Simulation summary

* CoPtRhRu (P4mm): r²SCAN+rVV10 (remark: doubtful; another spin order may be lower) total magnetic moment 2.0 μB per formula unit
* AgNaO2 (Cmme): r²SCAN net moment 0.00 μB per formula unit
* lithium scandate (LiScO2) (I41/amd): HSE06 total magnetic moment 0.00 μB/formula unit
* CdAlCl4 (P-1): r²SCAN+rVV10 total magnetic moment 0.00 μB per formula unit
* barium cyanamide (BaCN2) (I4/mcm): r²SCAN+rVV10 net moment 0.00 μB/formula unit
* O9P2V2 (Pnma): r²SCAN+U magnetic moment 2.00 μB per formula unit
* KSTl (P21/m): r²SCAN+rVV10 net moment 0.00 μB/formula unit
* CaIr15La15O48Th (P1): r²SCANh magnetic moment 0.00 μB/formula unit
* gamma-Ca2SiO4 (Pnma): r²SCAN+rVV10 magnetic moment 0.00 μB per formula unit
* O14ScSi4Y3 (P2): r²SCAN magnetic moment per formula unit 0.00 μB
* Sb3Y3Zr2 (P63/mcm): PBEsol net magnetic moment 0.00 μB/formula unit
* phosphorus trifluoride (PF3) (P213): r²SCAN+rVV10 net moment per formula unit 0.00 μB
* AgBiGe2Se4 (Cm): r²SCAN+D4 net magnetic moment per formula unit 0.00 μB
* SrAu2SnS4 (I222): vdW-DF-cx magnetic moment per formula unit 0.00 μB
* CsSc18Te21 (P-62m): r²SCAN+rVV10 magnetic moment 0.00 μB per formula unit
* Li4Mn2Sb3 (Cmc21): r²SCAN total magnetic moment 9.0 μB per formula unit